Q: What does vdW-DF3-opt2 give for the In5 N2 P2 Sb1 (100) surface (space group I-4m2, tetragonal) (d_slab = 3.9 Å) (remark: doubtful: it includes the strain energy of another functional's geometry)?
A: The specific surface energy is 0.54 J/m^2.

Q: What does r2SCAN give for Ba2InRhO6 (space group Fm-3m)?
A: The net magnetization is 0.20 μB per atom.

Q: What does Meep, on r2SCAN with the gap of VASP's r2SCAN give for YRhO3 (space group Pnma) (gap: own, wavelength: 193, period: 100, width: 30, height: 150)?
A: The ER of the wire-grid polarizer (WGP) at 193 nm is 32.9 dB and the transmission of the wire grid at 193 nm is 28 %.

Task: estimate the r2SCAN+rVV10 result for Np1 Te6 Tl3 Y2 (space group C2/m, monoclinic).
Answer: largest magnetic moment from the spin density integrated over an atomic sphere 3.82 Bohr magnetons

Task: estimate the r2SCAN+U result for ZnCoF4 (space group P21/c) (at 300 K).
Answer: grain-interior phonon thermal conductivity parallel to a at 100 nm grain size 6.0 W m-1 K-1, phonon thermal conductivity in the b direction inside one 100 nm grain 5.3 W m-1 K-1 and κ_L along c in a single 100 nm grain 6.3 W m-1 K-1

Q: What does r2SCAN give for Ca1 Cu1 Ge1 (space group P63/mmc, hexagonal)?
A: The formation energy is -0.49 eV atom⁻¹.

Q: What does r2SCAN give for Ir2 La5 Ru1 (space group Cm, monoclinic)?
A: The absorption cross section per unit volume of a small sphere in water from 400 to 700 nm is 15 μm²/μm³ and the absorption cross section per unit volume of a small sphere in water from 700 to 1350 nm is 5.4 μm²/μm³.

Task: estimate the r2SCAN+rVV10 result for amorphous Al60La40 oxynitride with 44% N (remark: a learned potential made the glass).
Answer: ρ 4.723 g/cm³, E 110.257 GPa, average cation CN 4.981, mean bond length 2.198 angstrom and formation energy -2.500 eV atom⁻¹

Q: What does WC give for Ni1 P4 Rh3 Ru4 (space group P-43m, cubic)?
A: The theoretical band gap is 0.00 eV.

Q: What does r2SCAN give for Ge1 O8 Sr6 (space group Fm-3m, cubic) (remark: without LO-TO splitting)?
A: The highest optical phonon frequency at Γ is 494 cm^-1.

Q: What does r2SCAN give for Al1 O6 Pt1 Te1 (space group P42nm, tetragonal)?
A: The interband contribution to ε_2 at 0.5 eV is 6.2, the interband contribution to ε_2 at 0.75 eV is 9.2, the interband contribution to ε_2 at 1 eV is 8.9, the interband contribution to ε_2 at 1.25 eV is 3.3, the interband contribution to ε_2 at 1.5 eV is 3.3 and the interband contribution to ε_2 at 2 eV is 1.2.

Q: What does HSE06+SOC give for conduction electrons in Bi1 Ca1 La1 O6 Sr1 (space group Pc, monoclinic)?
A: The maximum power factor divided by relaxation time at room temperature with a Seebeck coefficient magnitude of at least 100 μV/K is 4.4 ×10¹⁰ W/(m K² s).

Q: What does r2SCAN+rVV10 give for the tin(100)/diplatinum silicide (112) interface, fit 3?
A: The work of separation (WoS) is 1.82 J/m^2, the minimum atom–atom distance between film and substrate is 2.76 angstrom and the work function difference (Sn minus Pt2Si) is -1.31 eV.

Task: estimate the r2SCAN result for AgZn3Ga3 (space group P63/m).
Answer: Ag 4d projected DOS at the Fermi level (states/eV per Ag atom) 0.059, Zn 3d projected DOS at the Fermi level (states/eV per Zn atom) 0.007, Ga 4s projected DOS at the Fermi level (states/eV per Ga atom) 0.14 and Ga 4p projected DOS at the Fermi level (states/eV per Ga atom) 0.31

Q: What does r2SCAN+rVV10 give for Nb1 O5 Ta1 (space group Pmc21, orthorhombic) (remark: no self-trapped carrier was found)?
A: The self-trapping energy of the electron polaron is 0.00 eV.

Task: estimate the PET-OMat-S (machine-learned potential) result for a neutral Cu interstitial in CuNiIrS4 (space group Imma) (28-atom cell, from the pure elements).
Answer: ΔE_f 0.87 eV